Compound & Space group & Functional & Result \\
\hline
In$_4$AlN$_5$ & R3m & hybrid DFT (HSE06) & unit cell volume (hexagonal axes) 432.9 Å³; number of formula units Z 3 \\
SrMg$_3$In$_4$ & P4/mmm & DFT (r2SCAN) & unit cell volume 201.7 Å³; number of formula units Z 1; volume per atom 25.21 Å³ \\
Rb$_3$K$_2$AgSb$_2$ & R$\bar{3}$m & DFT (r2SCAN) & unit cell volume (hexagonal axes) 945.3 Å³; number of formula units Z 3; volume per atom 39.39 Å³ \\
Ag$_2$S & P4$_3$2$_1$2 & r2SCAN+D4 & unit cell volume (Z = 4) 237.6 Å³; volume per atom 19.80 Å³ \\